First-principles data

Task: estimate the r2SCAN with HSE06 band edges result for substitutional Tb on the Na site in Na₂LiN₃H₆ in P4₂/m (site 2a at 0 0 0, in equilibrium with the phases into which the crystal would decompose) (remark: further charges may be stable).
Answer: energy of formation for net charge +2 with the electron chemical potential at the VBM -4.97 eV, energy of formation for net charge +1 with the electron chemical potential at the VBM -1.09 eV and energy of formation for net charge 0 with the electron chemical potential at the VBM 2.87 eV

Task: estimate the r2SCAN with HSE06 band edges result for an interstitial H atom in TaLiF₆ in R-3 (in the growth that favours it most).
Answer: energy of formation for net charge +1 with the electron chemical potential at the VBM -3.98 eV, energy of formation for net charge 0 with the electron chemical potential at the VBM 3.26 eV and energy of formation for net charge -1 with the electron chemical potential at the VBM 9.21 eV

Task: estimate the r2SCAN with HSE06 band edges result for Ga vacancy in ZnGaAsS in R3m (in the growth that favours it most) (remark: further charges may be stable).
Answer: energy of formation for net charge +1 with the electron chemical potential at the VBM 2.24 eV, energy of formation for net charge 0 with the electron chemical potential at the VBM 3.19 eV, energy of formation for net charge -1 with the electron chemical potential at the VBM 3.32 eV, energy of formation for net charge -2 with the electron chemical potential at the VBM 4.11 eV and energy of formation for net charge -3 with the electron chemical potential at the VBM 5.48 eV

Task: estimate the r2SCAN with HSE06 band edges result for Al on the Ca site in Al₂Ca₂O₅ in Fmmm (in the growth that favours it most) (remark: further charges may be stable).
Answer: energy of formation for net charge +1 with the electron chemical potential at the VBM -1.69 eV, energy of formation for net charge -1 with the electron chemical potential at the VBM 7.13 eV and energy of formation for net charge -2 with the electron chemical potential at the VBM 12.25 eV

Task: estimate the r2SCAN with HSE06 band edges result for Li on Mg's site in α-Mg2V2O7 in P21/c (site 4e at 0.31 0.11 0.18, in the growth that favours it most).
Answer: energy of formation for net charge +1 with the electron chemical potential at the VBM 1.55 eV, energy of formation for net charge 0 with the electron chemical potential at the VBM 2.00 eV and energy of formation for net charge -1 with the electron chemical potential at the VBM 3.16 eV

Task: estimate the r2SCAN with HSE06 band edges result for substitutional Mg on the Cu site in CdCu₂GeSe₄ in Pmn2₁ (in the growth that favours it most).
Answer: energy of formation for net charge +1 with the electron chemical potential at the VBM -0.06 eV and energy of formation for net charge 0 with the electron chemical potential at the VBM 0.87 eV

Task: estimate the r2SCAN with HSE06 band edges result for a vacant N site in c-Zr₃N₄ (in equilibrium with the phases into which the crystal would decompose) (remark: further charges may be stable).
Answer: energy of formation for net charge +3 with the electron chemical potential at the VBM -0.36 eV, energy of formation for net charge +2 with the electron chemical potential at the VBM 0.30 eV, energy of formation for net charge +1 with the electron chemical potential at the VBM 1.25 eV and energy of formation for net charge 0 with the electron chemical potential at the VBM 2.80 eV

Task: estimate the r2SCAN+rVV10 with HSE06 band edges result for a vacant O site in C₃H₁₂NNaO₈P₂ in P-1 (site 2i at 0.4 0.34 0.58, in equilibrium with the phases into which the crystal would decompose) (remark: further charges may be stable).
Answer: energy of formation for net charge 0 with the electron chemical potential at the VBM 1.15 eV, energy of formation for net charge -1 with the electron chemical potential at the VBM 7.43 eV and energy of formation for net charge -2 with the electron chemical potential at the VBM 12.00 eV

Task: estimate the r2SCAN with HSE06 band edges result for substitutional Si on the N site in Li₈N₂Te in I4₁md (in the growth that favours it most) (remark: further charges may be stable).
Answer: energy of formation for net charge +3 with the electron chemical potential at the VBM 0.64 eV, energy of formation for net charge 0 with the electron chemical potential at the VBM 3.86 eV and energy of formation for net charge -1 with the electron chemical potential at the VBM 5.86 eV

Q: What does r2SCAN with HSE06 band edges give for Ag vacancy in SrAg2SiS4 in I222 (in the growth that favours it most) (remark: Its formation energy is below zero at every Fermi level, so either the crystal takes up this defect in bulk, or a competing phase that would limit it isn't listed)?
A: The energy of formation for net charge 0 with the electron chemical potential at the VBM is -0.11 eV and the energy of formation for net charge -1 with the electron chemical potential at the VBM is -0.07 eV.

Task: estimate the r2SCAN with HSE06 band edges result for substitutional La on the Ba site in CaBa₂C₆O₆N₆ in R-3 (in equilibrium with the phases into which the crystal would decompose) (remark: further charges may be stable).
Answer: energy of formation for net charge +1 with the electron chemical potential at the VBM -2.50 eV

Q: What does r2SCAN with HSE06 band edges give for Se on the O site in La₂SiO₄Se in Pbcm (site 8e at 0.45 0.23 0.62, in the growth that favours it most) (remark: further charges may be stable)?
A: The energy of formation for net charge +2 with the electron chemical potential at the VBM is 1.86 eV, the energy of formation for net charge +1 with the electron chemical potential at the VBM is 2.04 eV, the energy of formation for net charge 0 with the electron chemical potential at the VBM is 2.71 eV and the energy of formation for net charge -2 with the electron chemical potential at the VBM is 9.92 eV.